Calculated properties

DFT (r2SCAN) run on Hf₂ZrCoCu₂Al₃ (Amm2) finished: Cu–Al nearest-neighbor distance = 2.48 Å, Co–Al nearest-neighbor distance = 2.52 Å, Hf–Co nearest-neighbor distance = 2.60 Å, Zr–Co nearest-neighbor distance = 2.64 Å
r2SCAN+U run on tavorite-type NaFe(SO₄)F finished: Néel point = 18 K, mean-field ordering temperature = 68 K, paramagnetic Curie–Weiss temperature = -70 K, magnon bandwidth W = 8.8 meV, maximum spin-wave velocity = 4.7 km s⁻¹, smallest spin wave velocity = 0.97 km s⁻¹
DFT (r2SCAN) run on W₂Si (I4/mcm), neutral missing Si atom (VSi), 24-atom simulation cell finished: mean radial shift ⟨Δr⟩ of the defect's first neighbours (negative if inward) = -0.073 Å, largest host-atom relaxation distance = 0.085 Å
DFT (r2SCAN) run on CsK₂FeH₆ (I4/mmm) finished: volume = 15 Å³/atom
DFT (r2SCAN) run on Ti₂Nb₂Rh (I4/mmm) finished: Ti–Rh nearest-neighbor distance = 2.72 Å, first-neighbor distance r(Nb–Nb) = 2.78 Å
r2SCAN+U run on BaCo₂Sn₄O₁₁ (C2/c) finished: average Bader charge of Ba = 1.64 e, average Bader charge of Co = 1.38 e, average Bader charge of Sn = 2.54 e, average Bader charge of O = -1.32 e
DFT (r2SCAN) run on Mg₁₄ZnSn (P6̄m2) finished: C_abs/V of a small sphere in water (400–700 nm) = 5.2 μm²/μm³, C_abs/V of a small sphere in water (700–1350 nm) = 1.4 μm²/μm³
HSE06+SOC run on Ca4P6N12S (I-43m), electrons finished: Seebeck coefficient at 900 K and a carrier concentration of 1e+18 cm⁻³ = -579 μV K⁻¹, Seebeck coefficient at 900 K and a carrier concentration of 1e+19 cm⁻³ = -382 μV K⁻¹, Seebeck coefficient at 900 K and a carrier concentration of 1e+20 cm⁻³ = -201 μV K⁻¹, Seebeck coefficient at 900 K and a carrier concentration of 1e+21 cm⁻³ = -72 μV K⁻¹